Simulation summary

crystal, space group, functional, result
rhombohedral PbBi₂ZrO₆, "R3, No. 146", MACE-MPA-0+D3(BJ) (machine-learned potential), "unit cell volume (hexagonal axes, Z = 3) 480.2 Å³"
hexagonal CoNi₅, "P6̄2m, No. 189", r²SCAN, volume of the conventional unit cell 63.24 Å³; number of atoms in the cell 6
Rb2GdLuO4, P2/m, HSE, volume of the conventional unit cell (Z = 1) 136.6 Å³; volume per atom 17.08 Å³
cubic Al₃Zn, "Pm3̄m, No. 221", LAK, conventional cell volume (4 atoms) 63.41 Å³